Simulation summary

Calculations on MoRu9 [P-6m2] with PET-MAD-S 1.6 (machine-learned potential) yield a unit cell volume of 137.2 Å³ and a number of atoms in the cell of 10.

With r²SCAN, we obtain for MnNi [P-6m2] (remark: not the ground state; doubtful) a unit-cell volume (2 atoms) of 20.73 Å³ and a volume per atom of 10.37 Å³.

Calculations on MoO3 [Pc] with r2SCAN+rVV10 yield a unit cell volume (16 atoms) of 207.2 Å³ and a volume per atom of 12.95 Å³.

Calculations on SrCrF$_{4}$ [I4/mcm] with r2SCAN+rVV10 yield a cell volume of 346.3 Å³, a number of formula units Z of 4 and a volume per atom of 14.43 Å³.

With r²SCAN, we obtain for Mg$_{2}$NbN$_{3}$ [P2$_{1}$/c] a unit cell volume of 252.7 Å³ and a number of formula units Z of 4.

With WC, we obtain for Sc3Sb2Se [P-3m1] a conventional cell volume of 138.8 Å³ and a number of formula units Z of 1.

Calculations on alpha-CeIr$_{2}$Si$_{2}$ with GGA-PBE yield a volume of the conventional unit cell of 170.4 Å³ and a number of atoms in the cell of 10.

With r²SCAN, we obtain for Ga$_{6}$B [R$\bar{3}$m] a unit-cell volume (hexagonal axes) of 674.1 Å³, a number of atoms in the cell of 42 and a volume per atom of 16.05 Å³.

With PET-OMat-S (machine-learned potential), we obtain for VZnHgGa [Amm2] a unit cell volume of 261.0 Å³, a number of atoms in the cell of 16 and a volume per atom of 16.32 Å³.

With LDA, we obtain for TiBr$_{2}$Cl [Ama2] a cell volume V (Z = 4) of 371.9 Å³.

Calculations on HfW2VN2 [P4mm] with SevenNet-0 (machine-learned potential) yield a volume of the conventional unit cell (6 atoms) of 73.46 Å³.

Calculations on ZrW [Cmmm] with r²SCAN yield a unit-cell volume (Z = 2) of 73.80 Å³.

Calculations on CdSiN$_{2}$ [P3m1] with PBE+D3(BJ) yield a unit cell volume (4 atoms) of 48.54 Å³ and a volume per atom of 12.14 Å³.

Calculations on Hf$_{6}$Nb$_{2}$MoIn$_{3}$ [Cmmm] with r²SCAN yield a unit-cell volume (24 atoms) of 493.7 Å³.

With N12, we obtain for Sc3HfZr2P6 [C2/m] a unit cell volume (24 atoms) of 411.7 Å³.

Calculations on Be$_{3}$TaBO$_{7}$ [R3m] with r²SCAN yield a unit-cell volume (hexagonal axes) of 326.5 Å³, a number of atoms in the cell of 36 and a volume per atom of 9.070 Å³.

Calculations on La$_{16}$Pd$_{15}$ZnSb$_{32}$ [I$\bar{4}$2m] with r2SCAN+rVV10 yield a unit cell volume (128 atoms) of 3274 Å³.

With HSE, we obtain for spinel CdIn2O4 [Fd-3m] a cell volume V of 775.6 Å³, a number of atoms in the cell of 56 and a volume per atom of 13.85 Å³.

With r²SCAN, we obtain for Sr3GaSb3 [C2/m] a volume of the conventional unit cell of 960.1 Å³, a number of formula units Z of 4 and a volume per atom of 34.29 Å³.

Calculations on IrPtNi$_{2}$Al$_{4}$ [I4mm] with GGA-PBEsol yield a conventional cell volume (16 atoms) of 207.0 Å³.

With r2SCAN+D3(BJ), we obtain for Rb2CaH2Cl2 [P4/mmm] a conventional cell volume of 197.4 Å³ and a number of formula units Z of 1.

With r²SCAN, we obtain for TiVRh [I4mm] a unit cell volume of 87.18 Å³ and a number of atoms in the cell of 6.

Calculations on arsenic [I4/mcm] with GGA-PBE yield a cell volume V of 684.2 Å³ and a number of atoms in the cell of 32.

Calculations on La6Zn5Al [Cmmm] with r²SCAN yield a unit cell volume of 640.6 Å³ and a number of atoms in the cell of 24.

Calculations on lucabindiite (KAs$_{4}$O$_{6}$Cl) with r2SCAN+rVV10 yield a cell volume of 207.6 Å³, a number of formula units Z of 1 and a volume per atom of 17.30 Å³.

Calculations on In$_{2}$NAs [Pm] with GGA-PBEsol yield a volume of the conventional unit cell (Z = 4) of 338.6 Å³.

With r²SCAN, we obtain for Ir2PdGe3 [P4/mmm] a volume of the conventional unit cell (6 atoms) of 89.11 Å³ and a volume per atom of 14.85 Å³.

Calculations on Ga$_{4}$PAs$_{2}$Sb [Amm2] with PET-OMAD-S (machine-learned potential) yield a volume of the conventional unit cell of 374.8 Å³ and a number of formula units Z of 2.

Calculations on Ag3CuCl4 [P-43m] with r²SCAN yield a volume of the unit cell (8 atoms) of 197.9 Å³.

With vdW-DF3-opt2, we obtain for CsTlHfF$_{6}$ [P312] a unit cell volume of 204.5 Å³ and a number of atoms in the cell of 9.

With r2SCAN+D3, we obtain for GdScS$_{3}$ [Pnma] a volume of the unit cell (20 atoms) of 423.8 Å³.

With r2SCAN0, we obtain for Ga$_{2}$S$_{2}$Te [I4$_{1}$md] a cell volume V of 512.1 Å³ and a number of atoms in the cell of 20.